Computed values

Within PET-MAD, harmonic, on a structure that the potential relaxed and DFT didn't, MgAlPO (Pnma) is found to have an edge ratio ν_high/ν_low of the lowest-lying vibrational band gap predicted by an ML potential (1 for a gapless spectrum) of 1.02, a ZPE (MLIP) of 61.4 meV per atom and a vibrational entropy at 298 K from a machine-learning potential of 80.4 J/(mol K).

Cd4BeO5 (Pca21) was studied in PET-MAD, harmonic, on a structure that the potential relaxed and DFT didn't, where its edge ratio ν_high/ν_low of the lowest-lying vibrational band gap predicted by an ML potential (1 for a gapless spectrum) equals 1, its ZPE (MLIP) equals 56.9 meV per atom and its vibrational entropy at 298 K from a machine-learning potential equals 236 J/(mol K).

Within PET-OMat, harmonic, on a structure that the potential relaxed and DFT didn't, orthorhombic MnSrGeO₅ (No. 64) is found to have an edge ratio ν_high/ν_low of the lowest-lying vibrational band gap predicted by an ML potential (1 for a gapless spectrum) of 1, a ZPE (MLIP) of 66.3 meV per atom and a vibrational entropy at 298 K from a machine-learning potential of 161.6 J/(mol K).

Within PET-MAD, harmonic, on a structure that the potential relaxed and DFT didn't, trigonal Hf₂CoSe₆ (No. 164) is found to have an edge ratio ν_high/ν_low of the lowest-lying vibrational band gap predicted by an ML potential (1 for a gapless spectrum) of 1, a ZPE (MLIP) of 27.3 meV per atom and a vibrational entropy at 298 K from a machine-learning potential of 332.1 J/(mol K).

Within a learned potential, harmonic, on a structure that the potential relaxed and DFT didn't, orthorhombic GaInTeS₂ (No. 36) is found to have an edge ratio ν_high/ν_low of the lowest-lying vibrational band gap predicted by an ML potential (1 for a gapless spectrum) of 1.09, a ZPE (MLIP) of 32.9 meV per atom and a vibrational entropy at 298 K from a machine-learning potential of 173.5 J/(mol K).

Within a learned potential, harmonic, on a structure that the potential relaxed and DFT didn't, Nb3Te2 (I4/mmm) is found to have an edge ratio ν_high/ν_low of the lowest-lying vibrational band gap predicted by an ML potential (1 for a gapless spectrum) of 1.09, a ZPE (MLIP) of 27.9 meV per atom and a vibrational entropy at 298 K from a machine-learning potential of 177.5 J/(mol K).

Within PET-OMat, harmonic, on a structure that the potential relaxed and DFT didn't, MnAu6Zn (C2/m) is found to have an edge ratio ν_high/ν_low of the lowest-lying vibrational band gap predicted by an ML potential (1 for a gapless spectrum) of 1, a ZPE (MLIP) of 17.2 meV per atom and a vibrational entropy at 298 K from a machine-learning potential of 384.8 J/(mol K).

orthorhombic Pt₄Si (No. 65) was studied in a learned potential, harmonic, on a structure that the potential relaxed and DFT didn't, where its edge ratio ν_high/ν_low of the lowest-lying vibrational band gap predicted by an ML potential (1 for a gapless spectrum) equals 1.61, its ZPE (MLIP) equals 30.1 meV per atom and its vibrational entropy at 298 K from a machine-learning potential equals 182.0 J/(mol K).

monoclinic Ti₂ZnBaN₄ (No. 7) was studied in PET-MAD, harmonic, on a structure that the potential relaxed and DFT didn't, where its edge ratio ν_high/ν_low of the lowest-lying vibrational band gap predicted by an ML potential (1 for a gapless spectrum) equals 1.02, its ZPE (MLIP) equals 65.8 meV per atom and its vibrational entropy at 298 K from a machine-learning potential equals 166.4 J/(mol K).

Within a learned potential, harmonic, on a structure that the potential relaxed and DFT didn't, RbInTe (Cmcm) is found to have an edge ratio ν_high/ν_low of the lowest-lying vibrational band gap predicted by an ML potential (1 for a gapless spectrum) of 1, a ZPE (MLIP) of 16.3 meV per atom and a vibrational entropy at 298 K from a machine-learning potential of 147.3 J/(mol K).

Within a learned potential, harmonic, on a structure that the potential relaxed and DFT didn't, cubic NF₃ (No. 198) is found to have an edge ratio ν_high/ν_low of the lowest-lying vibrational band gap predicted by an ML potential (1 for a gapless spectrum) of 6.81, a ZPE (MLIP) of 74.5 meV per atom and a vibrational entropy at 298 K from a machine-learning potential of 140.4 J/(mol K).

CrTiF8 (P-1) was studied in PET-OMat, harmonic, on a structure that the potential relaxed and DFT didn't, where its edge ratio ν_high/ν_low of the lowest-lying vibrational band gap predicted by an ML potential (1 for a gapless spectrum) equals 1.02, its ZPE (MLIP) equals 57.7 meV per atom and its vibrational entropy at 298 K from a machine-learning potential equals 244 J/(mol K).

monoclinic Fe₂O₃ (No. 12) was studied in a learned potential, harmonic, on a structure that the potential relaxed and DFT didn't, where its edge ratio ν_high/ν_low of the lowest-lying vibrational band gap predicted by an ML potential (1 for a gapless spectrum) equals 1.05, its ZPE (MLIP) equals 68.0 meV per atom and its vibrational entropy at 298 K from a machine-learning potential equals 93.0 J/(mol K). In experiments on Fe2O3 (R-3c), the standard entropy is 87.4 J/(mol K) (from free-energy function at 298.15 K).

Within PET-OMat, harmonic, on a structure that the potential relaxed and DFT didn't, monoclinic MgSmBa₂N₃ (No. 12) is found to have an edge ratio ν_high/ν_low of the lowest-lying vibrational band gap predicted by an ML potential (1 for a gapless spectrum) of 1.28, a ZPE (MLIP) of 44.1 meV per atom and a vibrational entropy at 298 K from a machine-learning potential of 205.1 J/(mol K).

monoclinic NiSi₂O₅ (No. 13) was studied in PET-OMat, harmonic, on a structure that the potential relaxed and DFT didn't, where its edge ratio ν_high/ν_low of the lowest-lying vibrational band gap predicted by an ML potential (1 for a gapless spectrum) equals 1.11, its ZPE (MLIP) equals 90.4 meV per atom and its vibrational entropy at 298 K from a machine-learning potential equals 123.2 J/(mol K).

Within PET-OMat, harmonic, on a structure that the potential relaxed and DFT didn't, monoclinic AcSbS₃ (No. 14) is found to have an edge ratio ν_high/ν_low of the lowest-lying vibrational band gap predicted by an ML potential (1 for a gapless spectrum) of 1.16, a ZPE (MLIP) of 29.7 meV per atom and a vibrational entropy at 298 K from a machine-learning potential of 187.5 J/(mol K).

orthorhombic AlRh₃Sm₃ (No. 63) was studied in a learned potential, harmonic, on a structure that the potential relaxed and DFT didn't, where its edge ratio ν_high/ν_low of the lowest-lying vibrational band gap predicted by an ML potential (1 for a gapless spectrum) equals 1.11, its ZPE (MLIP) equals 23.5 meV per atom and its vibrational entropy at 298 K from a machine-learning potential equals 287.7 J/(mol K).

Within a learned potential, harmonic, on a structure that the potential relaxed and DFT didn't, trigonal Cu₃PO₄ (No. 164) is found to have an edge ratio ν_high/ν_low of the lowest-lying vibrational band gap predicted by an ML potential (1 for a gapless spectrum) of 1.2, a ZPE (MLIP) of 70.5 meV per atom and a vibrational entropy at 298 K from a machine-learning potential of 204.0 J/(mol K).

triclinic Mg₂LaAsS₅ (No. 2) was studied in PET-MAD, harmonic, on a structure that the potential relaxed and DFT didn't, where its edge ratio ν_high/ν_low of the lowest-lying vibrational band gap predicted by an ML potential (1 for a gapless spectrum) equals 1, its ZPE (MLIP) equals 36.2 meV per atom and its vibrational entropy at 298 K from a machine-learning potential equals 274.5 J/(mol K).

Within PET-OMat, harmonic, on a structure that the potential relaxed and DFT didn't, monoclinic MoNi₃O₆ (No. 14) is found to have an edge ratio ν_high/ν_low of the lowest-lying vibrational band gap predicted by an ML potential (1 for a gapless spectrum) of 1.07, a ZPE (MLIP) of 64.6 meV per atom and a vibrational entropy at 298 K from a machine-learning potential of 190 J/(mol K).

Within a learned potential, harmonic, on a structure that the potential relaxed and DFT didn't, ZrRu3B (Pm-3m) is found to have an edge ratio ν_high/ν_low of the lowest-lying vibrational band gap predicted by an ML potential (1 for a gapless spectrum) of 2.15, a ZPE (MLIP) of 51.6 meV per atom and a vibrational entropy at 298 K from a machine-learning potential of 128.5 J/(mol K).

Sm4Ni2HfTiO12 (P21/m) was studied in a learned potential, harmonic, on a structure that the potential relaxed and DFT didn't, where its edge ratio ν_high/ν_low of the lowest-lying vibrational band gap predicted by an ML potential (1 for a gapless spectrum) equals 1, its ZPE (MLIP) equals 59.6 meV per atom and its vibrational entropy at 298 K from a machine-learning potential equals 432 J/(mol K).

Within PET-MAD, harmonic, on a structure that the potential relaxed and DFT didn't, WIr3Si4 (P21/m) is found to have an edge ratio ν_high/ν_low of the lowest-lying vibrational band gap predicted by an ML potential (1 for a gapless spectrum) of 1.24, a ZPE (MLIP) of 42.5 meV per atom and a vibrational entropy at 298 K from a machine-learning potential of 225.6 J/(mol K).

orthorhombic RuZrP₂ (No. 60) was studied in PET-MAD, harmonic, on a structure that the potential relaxed and DFT didn't, where its edge ratio ν_high/ν_low of the lowest-lying vibrational band gap predicted by an ML potential (1 for a gapless spectrum) equals 1.04, its ZPE (MLIP) equals 43.9 meV per atom and its vibrational entropy at 298 K from a machine-learning potential equals 103.6 J/(mol K).

Within PET-OMat, harmonic, on a structure that the potential relaxed and DFT didn't, monoclinic MnWO₇Se (No. 14) is found to have an edge ratio ν_high/ν_low of the lowest-lying vibrational band gap predicted by an ML potential (1 for a gapless spectrum) of 1.03, a ZPE (MLIP) of 70.6 meV per atom and a vibrational entropy at 298 K from a machine-learning potential of 185 J/(mol K).

monoclinic SnGeO₄ (No. 13) was studied in PET-MAD, harmonic, on a structure that the potential relaxed and DFT didn't, where its edge ratio ν_high/ν_low of the lowest-lying vibrational band gap predicted by an ML potential (1 for a gapless spectrum) equals 1, its ZPE (MLIP) equals 77.3 meV per atom and its vibrational entropy at 298 K from a machine-learning potential equals 93.0 J/(mol K).

Ni3In10 (R-3m) was studied in PET-MAD, harmonic, on a structure that the potential relaxed and DFT didn't, where its edge ratio ν_high/ν_low of the lowest-lying vibrational band gap predicted by an ML potential (1 for a gapless spectrum) equals 1.08, its ZPE (MLIP) equals 21.6 meV per atom and its vibrational entropy at 298 K from a machine-learning potential equals 562 J/(mol K).

Pt6Cd2B (Fm-3m) (element: B) was studied in a learned potential, harmonic, on a structure that the potential relaxed and DFT didn't, where its edge ratio ν_high/ν_low of the lowest-lying vibrational band gap predicted by an ML potential (1 for a gapless spectrum) equals 2.77, its ZPE (MLIP) equals 31.6 meV per atom, its vibrational entropy at 298 K from a machine-learning potential equals 335.7 J/(mol K), its average vibrational frequency of B from a machine-learning potential equals 577 cm-1 and its rms displacement of B along one axis at 298 K from a machine-learned potential equals 0.077 Å.

trigonal CrGa₃Te₆ (No. 162) was studied in PET-OMat, harmonic, on a structure that the potential relaxed and DFT didn't, where its edge ratio ν_high/ν_low of the lowest-lying vibrational band gap predicted by an ML potential (1 for a gapless spectrum) equals 1.09, its ZPE (MLIP) equals 22.5 meV per atom and its vibrational entropy at 298 K from a machine-learning potential equals 427 J/(mol K).

HfAl3Si (Pmmn) was studied in PET-MAD, harmonic, on a structure that the potential relaxed and DFT didn't, where its edge ratio ν_high/ν_low of the lowest-lying vibrational band gap predicted by an ML potential (1 for a gapless spectrum) equals 1.13, its ZPE (MLIP) equals 43.2 meV per atom and its vibrational entropy at 298 K from a machine-learning potential equals 128.5 J/(mol K).

rhombohedral TaCu₃Te₃S (No. 160) was studied in a learned potential, harmonic, on a structure that the potential relaxed and DFT didn't, where its edge ratio ν_high/ν_low of the lowest-lying vibrational band gap predicted by an ML potential (1 for a gapless spectrum) equals 1.16, its ZPE (MLIP) equals 28.1 meV per atom and its vibrational entropy at 298 K from a machine-learning potential equals 301.6 J/(mol K).

Within a learned potential, harmonic, on a structure that the potential relaxed and DFT didn't, K2NaRuO5 (P31) is found to have an edge ratio ν_high/ν_low of the lowest-lying vibrational band gap predicted by an ML potential (1 for a gapless spectrum) of 1.1, a ZPE (MLIP) of 55.9 meV per atom and a vibrational entropy at 298 K from a machine-learning potential of 233.1 J/(mol K).